Hg5STe4 (space group R3m)
functional: DFT (PBEsol)
lowest ω$_{opt}$(Γ) (< 0 if imaginary): 14.90 cm⁻¹

Ni$_{2}$CuIn (space group P4/mmm)
functional: DFT (PBEsol)
lowest ω$_{opt}$(Γ) (< 0 if imaginary): 125.9 cm⁻¹
300 K lattice-scattering resistivity in the basal plane: 10.09 uOhm cm
c-axis ρ$_{e}$-ph at 300 K: 4.938 uOhm cm
electron-phonon coupling parameter: 0.118
average distance an electron travels between collisions at 300 K: 21.84 nm

gray selenium, +1.12% shear strain between [0001] and [1-100]
functional: PET-MAD-S 1.6+D3(BJ) (machine-learned potential)
lowest ω$_{opt}$(Γ) (< 0 if imaginary): 94.19 cm⁻¹